Compound  Symmetry  Method  Result
Y2Ge2O7  P41212  HSE06  unit cell volume (44 atoms) 575.1 Å³
TlTiTaSe4 (thallium titanium tantalum selenide)  No. 156  r2SCAN  cell volume V 162.0 Å³; number of formula units Z 1
Y2InGaS6 (yttrium indium gallium sulfide)  No. 187  PBEsol  volume of the conventional unit cell 232.5 Å³; number of atoms in the cell 10
Mg3Lu4Ga intermetallic  No. 123  PBEsol  cell volume (Z = 1) 189.0 Å³; volume per atom 23.63 Å³